DFT results

With HSE, we obtain for the (210) CuMgP surface in #62 (P-terminated, with Mg beneath, from the bulk band edges) a CBM depth below vacuum of 3.77 eV.

Calculations on an ultrathin sheet of In8TeS2Se5 in #6 (2 layers thick) with HSE06+D3 (remark: doubtful) yield a CBM depth below vacuum of 4.14 eV.

Calculations on the (100) double perovskite BiNaCs2F6 surface (terminated by a half-occupied layer of Cs2F2, with NaBiF4 beneath, from the bulk band edges) with HSE yield a CBM depth below vacuum of -0.37 eV.

Calculations on the (101) surface of K2NaMnO4 in Fddd (ending in K over Na, from the bulk band edges) with r2SCAN+U yield a CBM depth below vacuum of 0.51 eV.

Calculations on the (001) CrSr2N3 surface in #2 (thickness t = 12.1 Å) with r2SCAN+rVV10 yield a CBM depth below vacuum of 2.14 eV.

With r²SCAN, we obtain for the (101) GaCd2AgS4 surface in #121 (terminated by a half-occupied layer of Ag, with S beneath, from the bulk band edges) a CBM depth below vacuum of 4.56 eV.

With HSE, we obtain for the (001) ZnSiAsP surface in #9 (terminated by a half-occupied layer of AsP, with ZnSi beneath, from the bulk band edges) a CBM depth below vacuum of 4.06 eV.

With r2SCAN+rVV10, we obtain for the (011) surface of Bi2SeS2 in Immm (ending in S over Bi, from the bulk band edges) a CBM depth below vacuum of 4.47 eV.

With HSE, we obtain for the (01-18) InZnAsTe surface in #160 (terminated by a half-occupied layer of InAs, with ZnTe beneath, from the bulk band edges) a CBM depth below vacuum of 4.39 eV.

Calculations on the (10-10) AlSc2F9 surface in #164 (terminated by a half-occupied layer of F, with AlF beneath, from the bulk band edges) with HSE yield a CBM depth below vacuum of 3.78 eV.

With r2SCAN+rVV10, we obtain for the (201) surface of Tm(NO3)3 in P21/c (ending in 2 O (out of 5 O) over O (out of TmNO2), NO (out of N2O), N (out of N2O), Tm (out of TmNO2), 2 O (out of 5 O), O, 3 O (out of 5 O), NO2 (out of TmNO2), NO (out of N2O), N (out of N2O), TmNO (out of TmNO2), 3 O (out of 5 O) and O, from the bulk band edges) (remark: 4f levels left out) a CBM depth below vacuum of 4.13 eV.

Calculations on the (001) SnCa3S4 surface in #123 (terminated by a half-occupied layer of SnS, with CaS beneath, from the bulk band edges) with r²SCAN yield a CBM depth below vacuum of 3.62 eV.

Calculations on the (100) orthorhombic dicalcium germanide surface (Ca-terminated, with Ca beneath, from the bulk band edges) with HSE yield a CBM depth below vacuum of 1.72 eV.

With HSE, we obtain for the (0001) glaserite tripotassium sodium disulfate surface (terminated by a half-occupied layer of K, with O beneath, from the bulk band edges) a CBM depth below vacuum of -0.17 eV.

With HSE, we obtain for the (101) surface of Rb2OsO4 in I-42m (5.1 Å film) a CBM depth below vacuum of 1.77 eV.

With HSE12s, we obtain for an ultrathin sheet of lead cyanamide in #62 (2 layers thick) a CBM depth below vacuum of 2.28 eV.